Crystal & Space group & Method & Remark & Result \\
\hline
AgGeF$_{6}$ & P$\bar{1}$ & DFT-LDA & doubtful & unit-cell volume (8 atoms) 93.42 Å³ \\
Pt$_{6}$MoCr & P$\bar{6}$m2 & r²SCAN & - & unit cell volume 120.7 Å³; number of atoms in the cell 8; volume per atom 15.09 Å³ \\
NaCsH$_{2}$ & P6$_{3}$/mmc & r2SCAN+rVV10 & - & unit cell volume 170.4 Å³; number of formula units Z 2 \\
MgZnO2 & Pmc21 & PW91 & - & cell volume V (8 atoms) 97.46 Å³ \\